Calculated properties

## BaKAs (space group F-43m)
AFQMC on the volume (with the RPA's size correction) results
equilibrium volume V_0 from auxiliary-field QMC: 39.16 Å3/atom
relative AFQMC correction to the equilibrium volume: -1.1 %
B_AFQMC: 24 GPa